Calculated properties

Q: What does r2SCAN+U give for FeSn(PO4)2 (P2_1/m, #11)?
A: The Cv (T = 50 K) is 26 J/(mol K), the Cv (T = 100 K) is 79 J/(mol K), the Cv (T = 200 K) is 152 J/(mol K), the Cv (T = 298 K) is 197 J/(mol K), the Cv (T = 600 K) is 259 J/(mol K) and the Cv (T = 1000 K) is 283 J/(mol K).

Task: estimate the r2SCAN+U result for FeTaMoO6 (P4_2nm, #102).
Answer: Cv (T = 50 K) 24.3 J/(mol K), Cv (T = 100 K) 68.4 J/(mol K), Cv (T = 200 K) 135.9 J/(mol K), Cv (T = 298 K) 171.0 J/(mol K), Cv (T = 600 K) 207.9 J/(mol K) and Cv (T = 1000 K) 217.8 J/(mol K)

Task: estimate the r2SCAN result for SrRhC2 (Amm2, #38).
Answer: hull distance 30 meV/atom, E_coh per atom 5.78 eV per atom, DOS at the Fermi level 0.21 per eV per atom, unenhanced Sommerfeld coefficient γ 2.00 mJ/(mol K²) and D_calc 5.73 g/cm^3

Q: What does PBEsol+DMFT give for Nb3Co (P4/mmm, #123)?
A: The electronic specific-heat coefficient γ is 18.908 mJ/(mol K²).

Q: What does r2SCAN+rVV10 give for K3Ce3GeSe8 (R-3m, #166)?
A: The hull distance is 103 meV/atom, the E_coh per atom is 4.36 eV per atom, the DOS at the Fermi level is 0.99 per eV per atom, the unenhanced Sommerfeld coefficient γ is 35.1 mJ/(mol K²) and the D_calc is 4.42 g/cm^3.

Task: estimate the r2SCAN result for NaIr2P2 (I4/mmm, #139).
Answer: hull distance 35 meV/atom, E_coh per atom 5.05 eV per atom, DOS at the Fermi level 0.22 per eV per atom, unenhanced Sommerfeld coefficient γ 2.55 mJ/(mol K²), D_calc 8.53 g/cm^3 and energy of formation including the spin-orbit interaction -0.607 eV per atom

Task: estimate the r2SCAN result for YSc2Ni (Immm, #71).
Answer: hull distance 82 meV/atom, E_coh per atom 4.38 eV per atom, DOS at the Fermi level 1.12 per eV per atom, unenhanced Sommerfeld coefficient γ 10.60 mJ/(mol K²) and D_calc 4.45 g/cm^3

Task: estimate the r2SCAN result for FeSn4 (P4/mmm, #123).
Answer: hull distance 136 meV/atom, E_coh per atom 3.41 eV per atom, DOS at the Fermi level 0.35 per eV per atom, unenhanced Sommerfeld coefficient γ 4.15 mJ/(mol K²), D_calc 7.29 g/cm^3 and energy of formation including the spin-orbit interaction 0.138 eV per atom

Task: estimate the r2SCAN result for Sr3Ag2Ge3 (Cmcm, #63).
Answer: hull distance 28 meV/atom, E_coh per atom 3.38 eV per atom, DOS at the Fermi level 0.44 per eV per atom, unenhanced Sommerfeld coefficient γ 8.40 mJ/(mol K²) and D_calc 5.50 g/cm^3

Q: What does r2SCAN give for V2Co3Rh3 (Pmmm, #47)?
A: The hull distance is 38 meV/atom, the E_coh per atom is 5.21 eV per atom, the DOS at the Fermi level is 0.63 per eV per atom, the unenhanced Sommerfeld coefficient γ is 11.92 mJ/(mol K²) and the D_calc is 9.77 g/cm^3.

In experiments on CaTiSiO5 (titanite, P21/c), the heat capacity is 138.91 J/(mol K) (298 K).
Task: estimate the r2SCAN result for sphene (CaTiSiO5) (C2/c, #15).
Answer: Cv (T = 50 K) 15.2 J/(mol K), Cv (T = 100 K) 50.4 J/(mol K), Cv (T = 200 K) 106.4 J/(mol K), Cv (T = 298 K) 139.2 J/(mol K), Cv (T = 600 K) 178.4 J/(mol K) and Cv (T = 1000 K) 191.2 J/(mol K)

Q: What does PBEsol+DMFT give for Sr2PdPt (R3m) (on the lattice of Sr2PdCu)?
A: The electronic specific-heat coefficient γ is 7.088 mJ/(mol K²).

Q: What does r2SCAN give for Pd6PtSn12 (R-3, #148)?
A: The hull distance is 69 meV/atom, the E_coh per atom is 3.97 eV per atom, the DOS at the Fermi level is 0.37 per eV per atom, the unenhanced Sommerfeld coefficient γ is 16.7 mJ/(mol K²), the D_calc is 8.34 g/cm^3 and the energy of formation including the spin-orbit interaction is -0.313 eV per atom.

Task: estimate the r2SCAN result for Cu5Zn4 (I4/mmm, #139).
Answer: hull distance 19 meV/atom, E_coh per atom 2.90 eV per atom, DOS at the Fermi level 0.26 per eV per atom, unenhanced Sommerfeld coefficient γ 5.58 mJ/(mol K²) and D_calc 8.66 g/cm^3

Task: estimate the PBEsol+DMFT result for NbV3S8 (Imm2, #44).
Answer: electronic specific-heat coefficient γ 44.81 mJ/(mol K²)

Task: estimate the PBEsol+DMFT result for the RuAl6Si2(10-10) surface (P-62m, #189) (5.8 Å thin film).
Answer: electronic specific-heat coefficient γ 5.859 mJ/(mol K²)

Task: estimate the r2SCAN+U result for NaTlNiF6 (P-31c).
Answer: vibrational entropy at 50 K 27.0 J/(mol K), vibrational entropy at 100 K 74.7 J/(mol K), vibrational entropy at 200 K 169.2 J/(mol K), vibrational entropy at 298 K 243.0 J/(mol K), vibrational entropy at 600 K 387.9 J/(mol K) and vibrational entropy at 1000 K 500.4 J/(mol K)

Q: What does r2SCAN give for Sc4As2SeS (P2/m, #10)?
A: The hull distance is 15 meV/atom, the E_coh per atom is 5.23 eV per atom, the DOS at the Fermi level is 0.40 per eV per atom, the unenhanced Sommerfeld coefficient γ is 7.60 mJ/(mol K²) and the D_calc is 4.61 g/cm^3.

Q: What does r2SCAN give for RuGe (Pm-3m, #221)?
A: The Cp (300 K) is 47.74 J/(mol K) and the entropy at 298.15 K is 61.64 J/(mol K).

Task: estimate the r2SCAN result for LaCo9Ge4 (I4/mcm, #140).
Answer: hull distance 25 meV/atom, E_coh per atom 4.62 eV per atom, DOS at the Fermi level 0.61 per eV per atom, unenhanced Sommerfeld coefficient γ 20.2 mJ/(mol K²) and D_calc 8.52 g/cm^3

Q: What does PBEsol+DMFT give for NbGeO4 (Cmmm, #65) (1:1 superlattice)?
A: The electronic specific-heat coefficient γ is 5.214 mJ/(mol K²).

Task: estimate the PBEsol+DMFT result for Fe3PtMn2 (Cmmm).
Answer: electronic specific-heat coefficient γ 60.60 mJ/(mol K²)

Task: estimate the r2SCAN result for YSc2Ga (Cmcm).
Answer: hull distance 59 meV/atom, E_coh per atom 4.13 eV per atom, DOS at the Fermi level 0.75 per eV per atom, unenhanced Sommerfeld coefficient γ 7.04 mJ/(mol K²) and D_calc 4.25 g/cm^3

Task: estimate the r2SCAN result for ZrCuSn2 (P4/nmm, #129).
Answer: hull distance 0.0 meV/atom, E_coh per atom 4.36 eV per atom, DOS at the Fermi level 0.49 per eV per atom, unenhanced Sommerfeld coefficient γ 4.60 mJ/(mol K²), D_calc 8.11 g/cm^3 and energy of formation including the spin-orbit interaction -0.332 eV per atom